Simulation summary

- Ge (110) covered by ErSi: r2SCAN interface energy -0.53 J/m²
- ZnS (001) covered by Hf3Rh5: r2SCAN interface energy 0.94 J/m²
- RuGa on InGaP2(001): r2SCAN interface energy 0.42 J/m²
- GaN (10-10) covered by TaB: r2SCAN interface energy 2.00 J/m²
- SiGe (100) covered by TaNi3: r2SCAN interface energy 0.66 J/m²
- HfNi2Ga on Si(111): r2SCAN interface energy -0.11 J/m²
- Sr5Si3 on diamond(001): r2SCAN interface energy 3.83 J/m²
- O-terminated diamond (111) covered by MoPt2Si3: r2SCAN interface energy -4.85 J/m²
- β-Ga2O3 (001) covered by PdH: r2SCAN interface energy 0.96 J/m²
- diamond (100) covered by LaGe: r2SCAN interface energy 2.95 J/m²
- ZnO (0001) covered by CoSi: r2SCAN interface energy 2.59 J/m²
- AlGaAs2 (001) covered by Lu: r2SCAN interface energy -2.49 J/m²
- GaN (0001) covered by ScGa: r2SCAN interface energy -0.43 J/m²
- AlGaN2 (000-1) covered by Os: r2SCAN interface energy 2.87 J/m²
- ZnO (0001) covered by NbRh3: r2SCAN interface energy 1.37 J/m²
- Ge (100) covered by TiCu2Al: r2SCAN interface energy 0.98 J/m²
- ScSi on Si(001), with segregated Cl: r2SCAN interface energy 0.69 J/m²
- Rh2P on 4H-SiC(0001): r2SCAN interface energy 1.38 J/m²
- V5Si3 on AlGaAs2(001): r2SCAN interface energy 1.49 J/m²
- Pt on Ge(110): r2SCAN interface energy -2.14 J/m²
- InAlAs2 (001) covered by NbCrN: r2SCAN interface energy 0.45 J/m²
- BeTe (110) covered by ErSi: r2SCAN interface energy -0.446 J/m²
- Cd on Si(001): r2SCAN interface energy 0.85 J/m²
- InGaP2 (001) covered by ScSi: r2SCAN interface energy -0.07 J/m²
- ZnO (000-1) covered by NbIr: r2SCAN interface energy -1.20 J/m²
- 3C-SiC (100) covered by YRh5: r2SCAN interface energy 0.46 J/m²
- AlGaN2 (0001) covered by CoGa: r2SCAN interface energy 1.06 J/m²
- AlGaSb2 (001) covered by V2Ga5: r2SCAN interface energy 1.12 J/m²
- AlN (0001) covered by ScRh3: r2SCAN interface energy 1.18 J/m²
- ZnO (0001) covered by ScGa: r2SCAN interface energy -5.42 J/m²
- Si (100) covered by Cr3Si, with interfacial S: r2SCAN interface energy 1.65 J/m²
- ScIn3 on InGaAs2(001): r2SCAN interface energy 0.25 J/m²